Al4FeY2Ge2 (I4/mmm)
functional: DFT (r2SCAN)
unit cell volume (Z = 2): 333.9 Å³

Ag5Ni4 (I4/mmm)
functional: DFT (r2SCAN)
unit cell volume: 258.7 Å³
number of atoms in the cell: 18